According to r2SCAN, the (100) surface of Ga9 Pd2 Yb3 in Immm (outermost layer Ga9 Pd2 Yb3, subsurface Ga9 Pd2 Yb3) has an outer atoms move out from slab middle (Pd) of -0.23 Å.
According to r²SCAN+SOC, NbCoSi in Pnma (remark: The undoped crystal's own electrons and holes change the coefficient by 10 μV/K or more up to 10²¹ per cm³ at 300 K, up to 10²¹ at 600 K and up to 10²¹ at 900 K, and the second set's often at heavier doping and lower temperature too. Those values, of which some even have their sign reversed, hang on the overlap, and on giving electrons and holes the same relaxation time) has a undoped conductivity over relaxation time (c, 300 K) of 51 ×10¹⁸ per Ω m s, a undoped conductivity over relaxation time (c, 600 K) of 54 ×10¹⁸ per Ω m s and a undoped conductivity over relaxation time (c, 900 K) of 56 ×10¹⁸ per Ω m s.
According to r2SCAN, Ag2 Li1 Sb1 Se4 in P4̄2m has a lowest optical phonon at the zone centre (negative if imaginary) of 22.85 cm⁻¹.
At the r2SCAN level, Hf1 Rh1 Zn11 in C2/m shows a width of hyperbolic range of 0.00 eV and a mean interband ε2 from 800 to 2500 nm of 52.
According to r²SCAN+rVV10, Ge1 Hf1 Te1 in P4/nmm has a permittivity at 633 nm (ε1) of 10 and a permittivity at 633 nm (ε2) of 7.7.
According to r²SCAN+rVV10, Cd1 H1 K2 Sb1 in P2₁/m has a field gradient Vzz (Cd) of 6.58 ×10²¹ V/m², a field gradient's asymmetry (Cd) of 0.41, a field gradient Vzz (Sb) of 9.24 ×10²¹ V/m², a field gradient's asymmetry (Sb) of 0.78, a quadrupole coupling size (Sb) of 121 MHz and a highest NQR line (Sb) of 33.3 MHz.
At the r2SCAN level, BaIr4As12 in Im-3 shows a volume of 19 Å³/atom.
According to HSE06, fluorite cadmium fluoride in Fm3̄m has a computed band gap of 5.2 eV. Experimentally, CdF2 (Fm-3m) has a band gap of 8.0 eV (approximate value).
At the r²SCAN+U level, CuCr4O12 in C2 shows a mean Bader charge (Cu) of 1.29 e, a mean Bader charge (Cr) of 2.18 e and a mean Bader charge (O) of -0.83 e.
At the r2SCAN level, In3 La1 in Pm3̄m shows a field gradient Vzz (La) of 0.00 ×10²¹ V/m², a field gradient Vzz (In) of 11.9 ×10²¹ V/m², a field gradient's asymmetry (In) of 0.00, a quadrupole coupling size (In) of 222 MHz and a highest NQR line (In) of 37.1 MHz.
According to r²SCAN with HSE06 band edges, a rubidium-site vacancy (VRb) in RbOH·H₂O in Cmc2₁ (remark: further charges may be stable) has a transition level above valence band (0/-1) of 2.32 eV and a transition level below conduction band (0/-1) of 3.81 eV.
According to optB88-vdW, ZrWS3Se in P3m1 has an elastic constant C33 of 49.07 GPa, an elastic constant C44 of 15.83 GPa and a Poisson's ratio (Hill average) of 0.210.
According to r2SCAN, Rh2 Ta3 V3 in R32 has a quadrupole coupling size (V) of 0.659 MHz, a highest NQR line (V) of 0.139 MHz, a field gradient Vzz (Rh) of 0.08 ×10²¹ V/m² and a field gradient's asymmetry (Rh) of 0.00.
According to PBEsol, Cu4 Mo1 in I4/m has a density of states within about 0.2 eV of the Fermi level of 0.890 states/eV per atom.
According to PBEsol, LiCu3 in Pm-3m (remark: without LO-TO splitting) has a highest zone-center phonon frequency of 436 cm-1.
According to r2SCAN, the (210) surface of Ba1 O5 Y2 Zn1 in Pnma has a surface energy of 1.2 J/m2.
According to HSE06, Br2 Cl4 Pt1 Rb2 in I4/mmm has a computed band gap of 2.5 eV.
According to derived from HSE06, and from the study of self-trapping (r²SCAN+rVV10, with the carrier's self-interaction removed), with any spin-orbit correction, TaVO5 in Pnma has a computed band gap, with any spin-orbit shift, less the depth of the self-trapped electron's level of 2.47 eV.
At the r²SCAN+DMFT at 600 K with a fixed double counting level, Zr2Co21B6 in Fm-3m (double counting: fixed, kelvin: 600) shows a magnetic ions' share of the states at the poorer edge of the gap by DMFT, taken as 0 if there is no gap or a wide band sets it of 0.00 %.
At the HSE06 level, Pt1 Si4 in Ccce shows a computed band gap of 0.0 eV.
At the r²SCAN+U+rVV10 level, Br4 Ga1 I1 Mn1 in P1̄ shows a band centre from the valence band top (filled shells, I 5p) of -1.33 eV, an electrons per atom (filled shells, Br 4p) of 5.3 and a band centre from the valence band top (filled shells, Br 4p) of -2.73 eV.
At the r²SCAN with HSE06 band edges level, hydrogen in an interstitial position (Hᵢ) in ordered BeTe₀.₅S₀.₅ in I4̄2d (in the growth that favours it most) shows a formation energy with Fermi level in mid gap of 2.15 eV.
According to r²SCAN+U, HgZnNi2F8 in Cmmm has a mean electron effective mass of 0.55 m_e.
At the HSE06 level, cadmium silicon phosphide (CdSiP₂) in I4̄2d (-1.5% biaxial strain in the (001) plane) shows a computed band gap of 2.2 eV. When unstrained CdSiP2 (chalcopyrite, I-42d) is measured, the band gap is 2.2 eV (298 K).